crystal  symmetry  method  result
Rh2MoO6  P42/mnm  r²SCAN+rVV10  cell volume V 191.3 Å³; number of atoms in the cell 18
tetragonal CuInSn  No. 119  r²SCAN  cell volume V 127.9 Å³; number of formula units Z 2
monoclinic GeSi5Ta2V  No. 5  r²SCAN  cell volume V (18 atoms) 254.1 Å³; volume per atom 14.12 Å³
cubic Cu6Mg4RhSi6  No. 229  PBEsol  cell volume V 480.1 Å³; number of atoms in the cell 34; volume per atom 14.12 Å³
Ti2AgC  P-3m1  PBEsol  cell volume V (8 atoms) 110.6 Å³; volume per atom 13.82 Å³
tetragonal MgMoTi2  No. 123  PBEsol  cell volume V (Z = 1) 69.08 Å³; volume per atom 17.27 Å³
monoclinic Ag2HfO5Si  No. 14  r²SCAN+rVV10  cell volume V (72 atoms) 900.7 Å³
trigonal Ca3Co2Cu2P4  No. 164  r²SCAN  cell volume V 190.4 Å³; number of formula units Z 1